First-principles data

Crystal & Symmetry & Functional & Result \\
\hline
Cs4 F10 Np1 & I4/m & r2SCAN+U & E$_{hull}$ 0.0 meV/atom; crystallographic density D$_{x}$ 4.52 g/cm3 \\
calcium orthostannate (Ca$_{2}$SnO$_{4}$) & Pbam & DFT (r2SCAN) & crystallographic density D$_{x}$ 4.79 g/cm3; signed distance to the hull of all other phases (positive above) -26 meV/atom; cohesive energy E$_{c}$ 5.42 eV per atom \\